Simulation summary

formula, space group, functional, energy above hull (E_hull) [meV atom⁻¹], cohesive energy [eV per atom], density of states at the Fermi level [per eV per atom], unrenormalised electronic heat capacity coefficient [mJ/(mol K²)], ρ_calc [g/cm^3], ΔHf (incl. SOC) [eV per atom]
Pt5Sn, R32, r²SCAN, 69, 5.47, 0.69, 9.72, 18.91, -0.165